[MACE-MPA-0 (machine-learned potential)] Cr3Co4Zn (R-3m): cell volume V (hexagonal axes, Z = 3) = 281.0 Å³
[r2SCAN] PtHgIn (R3m, no. 160): cell volume V (hexagonal axes) = 199.5 Å³, number of atoms in the cell = 9